{"compound": "cubic In1 N1 Y3", "space_group": "Pm-3m", "method": "BEEF-vdW", "volume of the conventional unit cell (5 atoms) [Å³]": 112.4}
{"compound": "monoclinic Fe1 Rb1 Se2", "space_group": "C2/c", "method": "r2SCAN", "volume of the conventional unit cell (Z = 4) [Å³]": 484.2}
{"compound": "orthorhombic Al2 Mo1", "space_group": "Cmmm", "method": "PBEsol", "volume of the conventional unit cell [Å³]": 179.0, "number of formula units Z": 4}
{"compound": "rhombohedral Al5 P3 Sb2", "space_group": "R3m", "method": "optB88-vdW", "volume of the conventional unit cell (hexagonal axes) [Å³]": 728.8, "number of formula units Z": 3}
{"compound": "tetragonal Ag3 Ti2", "space_group": "I4/mmm", "method": "r2SCAN", "volume of the conventional unit cell [Å³]": 172.0, "number of formula units Z": 2}
{"compound": "K2PdBr4F2", "space_group": "C2/m", "method": "r²SCAN+rVV10", "volume of the conventional unit cell (18 atoms) [Å³]": 453.6}
{"compound": "orthorhombic Au1 Fe1 Ni1", "space_group": "Imm2", "method": "r2SCAN", "volume of the conventional unit cell (Z = 2) [Å³]": 80.94}
{"compound": "Ga5RuO4", "space_group": "P21/c", "method": "r2SCAN", "volume of the conventional unit cell (Z = 4) [Å³]": 473.2}
{"compound": "Mo2SbS2", "space_group": "P21/m", "method": "r2SCAN", "volume of the conventional unit cell (Z = 2) [Å³]": 192.0}
{"compound": "monoclinic Co2 Ir1 Ni1", "space_group": "P21/m", "method": "PET-OMat-S (machine-learned potential)", "volume of the conventional unit cell (8 atoms) [Å³]": 95.43}
{"compound": "monoclinic O6 Pt1 Sr2 Te1", "space_group": "C2/m", "method": "r2SCAN", "volume of the conventional unit cell [Å³]": 277.9, "number of atoms in the cell": 20}
{"compound": "TiSi", "space_group": "P213", "method": "r2SCAN", "volume of the conventional unit cell (Z = 4) [Å³]": 122.0}
{"compound": "hexagonal La1 Te1", "space_group": "P63/mmc", "method": "r²SCAN+rVV10", "volume of the conventional unit cell (Z = 2) [Å³]": 138.0}
{"compound": "trigonal Al6 As1 N2 P3", "space_group": "P3m1", "method": "r2SCAN", "volume of the conventional unit cell (Z = 1) [Å³]": 206.0}
{"compound": "orthorhombic Nb3 S8 Ta1", "space_group": "Cmmm", "method": "PBEsol", "volume of the conventional unit cell [Å³]": 474.2, "number of formula units Z": 2}
{"compound": "tetragonal Ge1 S2", "space_group": "I-42d", "method": "HSE06", "volume of the conventional unit cell [Å³]": 296.2, "number of atoms in the cell": 12}
{"compound": "cubic N1 Pb1 Sc3", "space_group": "Pm-3m", "method": "PBE", "volume of the conventional unit cell [Å³]": 90.55, "number of atoms in the cell": 5, "volume per atom [Å³]": 18.11}
{"compound": "tetragonal As1 Ca1 K1", "space_group": "P4/nmm", "method": "r²SCAN+rVV10", "volume of the conventional unit cell (6 atoms) [Å³]": 196.6, "volume per atom [Å³]": 32.76}
{"compound": "rhombohedral As2 Au1 Cs5", "space_group": "R-3m", "method": "MACE-MPA-0 (machine-learned potential)", "volume of the conventional unit cell (hexagonal axes, Z = 3) [Å³]": 985.8}
{"compound": "orthorhombic Ce1 Co1 Rb1 S3", "space_group": "Cmcm", "method": "r²SCAN+rVV10", "volume of the conventional unit cell [Å³]": 614.4, "number of atoms in the cell": 24}
{"compound": "Nd2PdPb", "space_group": "I4/mmm", "method": "r2SCAN", "volume of the conventional unit cell [Å³]": 439.5, "number of formula units Z": 4}
{"compound": "Rb4Ge(P2Se6)2", "space_group": "Pca21", "method": "r²SCANh", "volume of the conventional unit cell [Å³]": 2670, "number of atoms in the cell": 84, "volume per atom [Å³]": 31.79}
{"compound": "rhombohedral Ta4 V1", "space_group": "R-3m", "method": "PET-OMAD-S (machine-learned potential)", "volume of the conventional unit cell (hexagonal axes, 15 atoms) [Å³]": 251.8, "volume per atom [Å³]": 16.79}
{"compound": "rock-salt NaCl", "space_group": "Fm-3m", "method": "revPBE", "volume of the conventional unit cell (Z = 4) [Å³]": 195.6, "volume per atom [Å³]": 24.45}
{"compound": "TaSiAs", "space_group": "P4/nmm", "method": "PET-OMAD-S (machine-learned potential)", "volume of the conventional unit cell (6 atoms) [Å³]": 95.05}
{"compound": "trigonal Br4 Ni1", "space_group": "P-3m1", "method": "r²SCAN+rVV10", "volume of the conventional unit cell [Å³]": 132.9, "number of atoms in the cell": 5}
{"compound": "trigonal Ca1 P4 Y5", "space_group": "P-3m1", "method": "r2SCAN", "volume of the conventional unit cell (10 atoms) [Å³]": 266.8}
{"compound": "trigonal Ge1 O6 Se1 Sr1", "space_group": "P312", "method": "SevenNet-l3i5 (machine-learned potential)", "volume of the conventional unit cell (9 atoms) [Å³]": 118.0}
{"compound": "orthorhombic Cr10 O16 Sr3", "space_group": "Pmm2", "method": "r²SCAN+U", "volume of the conventional unit cell [Å³]": 711.1, "number of atoms in the cell": 58, "volume per atom [Å³]": 12.26}
{"compound": "tetragonal Ge1 Mn2 O4", "space_group": "I-42d", "method": "HSE06", "volume of the conventional unit cell [Å³]": 369.6, "number of formula units Z": 4}
{"compound": "monoclinic Lu1 O6 Sc1 Y2", "space_group": "Cm", "method": "r2SCAN", "volume of the conventional unit cell [Å³]": 281.7, "number of formula units Z": 2}
{"compound": "rhombohedral Ag1 O2 Pd1", "space_group": "R-3m", "method": "r2SCAN", "volume of the conventional unit cell (hexagonal axes) [Å³]": 161.5, "number of atoms in the cell": 12}